Simulation summary

## La15Ge9O (P6_3mc, hexagonal)
r²SCAN results
volume of the conventional unit cell: 1458 Å³
number of formula units Z: 2

## Ti3HfSi2Ge2 (Pm, monoclinic)
PBEsol results
volume of the conventional unit cell (8 atoms): 125.2 Å³

## ZnGaAlO4 (R3m, rhombohedral)
LDA results
cell volume (hexagonal axes): 211.3 Å³
number of atoms in the cell: 21
volume per atom: 10.06 Å³

## Cr3FeS6 (P-1, triclinic)
r²SCAN results
volume of the unit cell: 363.8 Å³
number of formula units Z: 2

## AgPd2Sb (Fm-3m, cubic)
PBEsol results
conventional cell volume (16 atoms): 266.7 Å³

## Ti5CN4 (R-3m, rhombohedral)
r2SCAN+rVV10 results
conventional cell volume (hexagonal axes): 286.8 Å³
number of atoms in the cell: 30

## Al3Pt (Cmcm, orthorhombic)
r²SCAN results
cell volume V (Z = 4): 268.8 Å³

## LuSiBr6 (P-31m, trigonal)
r2SCAN+rVV10 results
volume of the conventional unit cell (16 atoms): 534.6 Å³

## HgZnS2 (P3m1)
Stillinger-Weber (force field) results
cell volume: 89.26 Å³
number of formula units Z: 1
volume per atom: 22.31 Å³

## Zn3N2 (Ia-3, cubic)
r2SCANh results
unit cell volume: 912.8 Å³
number of formula units Z: 16

## GaO (P6_3/mmc, hexagonal)
r²SCAN results
unit cell volume (8 atoms): 104.1 Å³
volume per atom: 13.01 Å³

## LaB6 (Pm-3m, cubic)
PBEsol results
unit cell volume: 70.45 Å³
number of formula units Z: 1